Calculated properties

r²SCAN+rVV10, with faces that a learned potential relaxed and DFT didn't run on Ga3 Na1 Te5 [P2_13] finished: formation energy of a 5 nm nanoparticle from MLIP-relaxed slabs (no DFT relaxation) = -0.444 eV/atom